CaF6Na2Ni (P21/c) | r²SCAN+U | magnetisation: 0.18 T
AsCsS3 (Immm) | GGA-PBEsol | formation energy: -0.50 eV/atom
FeO6PuRa2 (Fm-3m) | r²SCAN+U | sizes of spin moments (with spin-orbit coupling, Fe): 3.99 μB | sizes of spin moments (with spin-orbit coupling, Pu): 2.80 μB | net spin moment (with spin-orbit coupling): 7.83 μB per formula unit
diamond cubic Si (Fd-3m), C on Si's site next to interstitial Na | HSE (remark: the host may rearrange around C_Si–Na_i(-1); shallow levels aren't counted) | lowest stable charge: -1 e
Sr2Ag(PO4)2 (C2/m) | HSE | electronic permittivity: 3.06 | refractive index: 1.75 | birefringence: 0.290 | reflectance below the gap: 0.074 | electronic polarisability: 18.8 Å³ per formula unit
GeO6SeSr (P312), on the lattice of SrGeTeO6 | HSE | calculated band gap: 3.98 eV
BiNi2SbSc2 (Pm) | r²SCAN | electron density of states mass: 2.7 m_e | effective density of conduction states at 300 K: 1.1e+20 per cm³ | distance to the next conduction band: 0.00 eV | hole mass: 0.41 m_e | hole density of states mass: 1.2 m_e | effective density of valence states at 300 K: 3.1e+19 per cm³
BrMnSbSe2 (Pnma), at 300 K | r²SCAN+rVV10 | median speed (heat carriers along the best direction): 1.3 km/s | median lifetime (heat carriers along the best direction): 6.7 ps
Ta4SnC2As (P-6m2) | rev-vdW-DF2 | formation energy: -0.50 eV/atom
InNTi2 (R-3m) | r²SCAN | mean Bader charge (Ti): 1.41 e | mean Bader charge (In): -0.87 e | mean Bader charge (N): -1.95 e
B2MoRh5Sc2 (P4/mbm) | r²SCAN | resistivity times mean free path along worst axis: 32.5 ×10⁻¹⁶ Ω m²
CrN4Zn3 (Pmn21) | the RPA on the volume (on r²SCAN's orbitals) | volume by the RPA: 11.57 Å³ per atom